First-principles data

r²SCAN+rVV10 predicts that C<sub>6</sub>H<sub>4</sub>ClCu<sub>2</sub>N<sub>5</sub> (space group Cc) has a C<sub>44</sub> of 6.7 GPa, a C<sub>55</sub> of 21.4 GPa, a C<sub>66</sub> of 12.0 GPa, a C<sub>15</sub> of -14.0 GPa, a C<sub>25</sub> of 0.7 GPa and a C<sub>35</sub> of -13.6 GPa. r²SCAN+rVV10 gives PtS<sub>4</sub>F (space group P-1) a C<sub>24</sub> of -5.8 GPa, a C<sub>25</sub> of 2.9 GPa, a C<sub>26</sub> of -3.7 GPa, a C<sub>34</sub> of -0.8 GPa, a C<sub>35</sub> of -2.9 GPa and a C<sub>36</sub> of 0.3 GPa. r²SCAN predicts that SrSc<sub>2</sub>S<sub>4</sub>(101) surface (space group Pnma) has a surface formation energy of 0.80 J m⁻². r²SCAN+rVV10 gives CaPu<sub>2</sub>I<sub>6</sub> (space group C2/m) a Pu spin moment magnitude (with SOC) of 5.34 μB. r²SCAN gives Ga<sub>2</sub>Mo<sub>3</sub>N<sub>6</sub> (space group P6<sub>3</sub>/mcm) an average volume per atom of 10.1 Å³ per atom. r²SCAN+rVV10 gives FrPbF<sub>3</sub>(21-31) surface (space group R3m) a surface formation energy of 0.26 J m⁻². r²SCAN+U predicts that Ca2NiRhO6 (space group C2/m) has a largest magnetic moment from the spin density integrated over an atomic sphere of 1.60 μB. r²SCAN+rVV10 predicts that BaScMgBi<sub>2</sub> (space group I-4m2) has a Sc NQCC (absolute value) of 1.69 MHz, a highest nuclear quadrupole resonance frequency of scandium of 0.360 MHz, an electric field gradient V<sub>zz</sub> at Mg of 0.94 ×10²¹ V/m², a η<sub>Q</sub>(Mg) of 0.02, a Mg NQCC (absolute value) of 4.53 MHz and a highest nuclear quadrupole resonance frequency of magnesium of 1.36 MHz.